Q: What does hybrid DFT (HSE06) give for a neutral B interstitial in MgPt5Ag2 (C2/m) (32-atom cell, from the pure elements) (remark: doubtful: it includes the strain energy of another functional's geometry)?
A: The ΔE$_f$ is -1.03 eV.